First-principles data

optPBE-vdW gives Ti2C (P-31m) a unit cell volume of 118.5 Å³ and a number of formula units Z of 3.
r2SCAN+rVV10 gives AgGaP2S6 (P21) a unit cell volume of 411.0 Å³ and a number of atoms in the cell of 20.
rVV10 gives TiPb2S3Se3 (P3m1) a unit cell volume of 221.4 Å³ and a number of atoms in the cell of 9.
PET-MAD-S 1.6+D3(BJ) (machine-learned potential) predicts that CsRbCu2SSe (Amm2) has a unit cell volume (12 atoms) of 391.0 Å³ and a volume per atom of 32.59 Å³.
DFT (r2SCAN) gives CaBeAsH (R-3m) a unit cell volume (hexagonal axes, Z = 6) of 376.8 Å³.
SevenNet-l3i5 (machine-learned potential) gives HfZrSi2O8 (I-4m2) a unit cell volume of 267.7 Å³ and a number of formula units Z of 2.
DFT (r2SCAN) predicts that EuPdIn4 (Cmcm) has a unit cell volume (Z = 4) of 574.3 Å³.
EAM (force field) predicts that PtPdNi4 (R-3m) has a unit cell volume (hexagonal axes) of 238.6 Å³ and a number of atoms in the cell of 18.
DFT (r2SCAN) predicts that CSi2Ge2 (Cm) has a unit cell volume (20 atoms) of 335.1 Å³.
DFT (r2SCAN) gives ordered Cd0.75Zn0.25Te (C2/m) a unit cell volume (16 atoms) of 442.5 Å³ and a volume per atom of 27.66 Å³.
HISS predicts that SnSi4Ge3C2 (Imm2) has a unit cell volume (20 atoms) of 339.4 Å³.
RPBE predicts that alpha-ZrCr2 has a unit cell volume (24 atoms) of 371.0 Å³.
DFT (PBEsol) gives CoPdPAs (Pmm2) a unit cell volume of 113.8 Å³ and a number of formula units Z of 2.
DFT (r2SCAN) gives Pd2Te (Pnma) a unit cell volume of 228.5 Å³ and a number of formula units Z of 4.
hybrid DFT (HSE06) gives LaThN2I (P2_1/m) a unit cell volume of 260.1 Å³ and a number of formula units Z of 2.
DFT (r2SCAN) gives Sn12Ge5 (Fd-3m) a unit cell volume of 4895 Å³ and a number of formula units Z of 8.
DFT (PBEsol) gives ScIrCoGe (F-43m) a unit cell volume of 224.5 Å³ and a number of atoms in the cell of 16.
DFT (r2SCAN) predicts that TiS (I41md) has a unit cell volume of 118.4 Å³ and a number of formula units Z of 4.
r2SCAN+U gives NiFe2Cl8 (C2/m) a unit cell volume (22 atoms) of 512.8 Å³.
r2SCAN+D3(BJ) gives TaTe2 (Pnma) a unit cell volume (Z = 4) of 319.0 Å³.
r2SCAN+D3(BJ) predicts that ordered AgI0.5Cl0.5 (P4/mmm) has a unit cell volume of 98.62 Å³ and a number of atoms in the cell of 4.
DFT (r2SCAN) predicts that LiAgAlGaS4 (I-4) has a unit cell volume of 327.5 Å³ and a number of formula units Z of 2.
DFT (r2SCAN) gives RbNa2VO4 (Pmn2_1) a unit cell volume (Z = 2) of 258.9 Å³.
r2SCAN+rVV10 predicts that Hg3TeSe2 (Cc) has a unit cell volume of 739.4 Å³, a number of formula units Z of 4 and a volume per atom of 30.81 Å³.
DFT (PBEsol) gives ordered InP0.75As0.25 (Cm) a unit cell volume (16 atoms) of 417.0 Å³ and a volume per atom of 26.06 Å³.
PET-OMat-S (machine-learned potential) gives Hf4InAlC2 (P-6m2) a unit cell volume of 138.0 Å³ and a number of atoms in the cell of 8.
r2SCAN+SOC gives YNbN2 (Pnma) a unit cell volume of 201.5 Å³ and a number of atoms in the cell of 16.
hybrid DFT (HSE06) predicts that Na2CdSiS4 (I-42m) has a unit cell volume (16 atoms) of 336.6 Å³.
DFT (PBE) predicts that B1 YBi has a unit cell volume of 253.6 Å³ and a number of formula units Z of 4.
EAM (force field) predicts that Pt2Ag3 (P4_2/m) has a unit cell volume (Z = 2) of 157.7 Å³.
DFT (r2SCAN) gives PdPtGe2 (Pmn21) a unit cell volume (Z = 2) of 130.3 Å³ and a volume per atom of 16.28 Å³.
DFT (PBE) gives SmSI (Pmmn) a unit cell volume (Z = 2) of 245.9 Å³ and a volume per atom of 40.99 Å³.